Simulation summary

HSE predicts that a vacancy of As next to interstitial H in zinc-blende AlAs (space group F-43m) has a total magnetic moment in charge state +2 of 0 μB, a total magnetic moment in charge state 0 of 0 μB, a total magnetic moment in charge state -1 of 1 μB and a total magnetic moment in charge state -2 of 0 μB.

r²SCAN gives AlB2-type NbB2 (space group P6/mmm) (+1.6% biaxial strain in the (10-10) plane, other dimensions held) an average distance from each atom to its closest neighbor of 2.014 Å, a distance from niobium to the closest atom in its first coordination shell of 2.461 Å and a longest Nb–neighbour distance in the first coordination sphere of 2.477 Å.

SevenNet-l3i5 (machine-learned potential) predicts that Al5Ni4 (space group I4/mmm) has a volume of 12.6 Å3/atom.

r²SCAN gives TaMo5 (space group C2/m) a N(E) within ~0.4 eV of EF of 0.510 states/eV per atom, a Hill-averaged shear modulus GH of 119.9 GPa, an E_Hill of 312.2 GPa, a ν_VRH of 0.302, an isotropic aggregate VP of 6.075 km/s and a transverse elastic wave velocity in the polycrystal of 3.235 km/s.